Calculated properties

crystal; space group; method; result
trigonal LiCsSeCl6; P312, No. 149; r²SCAN+rVV10 shifted to the HSE06 gap; "onset of direct absorption at 1 per μm 3.98 eV; theoretical onset above band gap 0.08 eV; onset of direct absorption at 10 per μm 3.98 eV; direct absorption at 589 nm 0.00 per μm; efficiency of an ideal solar cell 0.5 μm thick by direct absorption 0.0 %"
P-3m1 SnSe2(0001) on I4/mmm Sr2ZnN2(001); -; r²SCAN+rVV10; "work of separation 0.850 J/m²; shortest distance across 3.19 Å; interface dipole 3.50 eV"